Calculated properties

When Y13La3O24 [C2, no. 5] is calculated with DFT-r2SCAN (remark: signs depend on the cell's orientation), the piezoelectric stress coefficient (e34) is 0.05 C/m² and the piezoelectric stress coefficient (e36) is 0.00 C/m².
When YLa2B10O19 [C2, no. 5] is calculated with DFT-PBEsol (remark: signs depend on the cell's orientation), the piezoelectric stress coefficient (e34) is 0.14 C/m² and the piezoelectric stress coefficient (e36) is -0.02 C/m².
We ran DFT-r2SCAN on silicon clathrate VIII (remark: signs depend on the cell's orientation) and found that its piezoelectric stress coefficient (e14) is 0.00 C/m².
We ran DFT-r2SCAN on GaPSeS3 [P1, no. 1] (remark: signs depend on the cell's orientation) and found that its piezoelectric stress coefficient (e21) is 0.03 C/m², its piezoelectric stress coefficient (e22) is 0.05 C/m², its piezoelectric stress coefficient (e23) is 0.02 C/m², its piezoelectric stress coefficient (e24) is 0.02 C/m², its piezoelectric stress coefficient (e25) is 0.04 C/m² and its piezoelectric stress coefficient (e26) is 0.02 C/m².
We ran r2SCAN+rVV10 and r2SCAN on ordered Hf0.5Ti0.5S3 [Pm, no. 6] (remark: signs depend on the cell's orientation) and found that its piezoelectric stress coefficient (e31) is -0.03 C/m², its piezoelectric stress coefficient (e32) is 0.01 C/m², its piezoelectric stress coefficient (e33) is 0.11 C/m² and its piezoelectric stress coefficient (e35) is 0.00 C/m².
We ran r2SCAN+U and HSE06 on MgMn2Ge4O12 [C2] (remark: signs depend on the cell's orientation) and found that its piezoelectric stress coefficient (e34) is 0.01 C/m² and its piezoelectric stress coefficient (e36) is -0.38 C/m².
We ran r2SCAN+U and HSE06 on CaLaMo2O8 [I-4] (remark: signs depend on the cell's orientation) and found that its piezoelectric stress coefficient (e14) is -0.16 C/m², its piezoelectric stress coefficient (e15) is -0.10 C/m², its piezoelectric stress coefficient (e31) is -0.32 C/m² and its piezoelectric stress coefficient (e36) is 0.70 C/m².
When CdZnTeSe [Cc] is calculated with r2SCAN+rVV10 and r2SCAN (remark: signs depend on the cell's orientation), the piezoelectric stress coefficient (e11) is 0.02 C/m², the piezoelectric stress coefficient (e12) is 0.02 C/m², the piezoelectric stress coefficient (e13) is 0.02 C/m², the piezoelectric stress coefficient (e15) is -0.09 C/m², the piezoelectric stress coefficient (e24) is 0.10 C/m² and the piezoelectric stress coefficient (e26) is 0.01 C/m².
When CuZrTiO5 [P212121] is calculated with r2SCAN and HSE06 (remark: signs depend on the cell's orientation), the piezoelectric stress coefficient (e14) is 0.22 C/m², the piezoelectric stress coefficient (e25) is -0.09 C/m² and the piezoelectric stress coefficient (e36) is 0.00 C/m².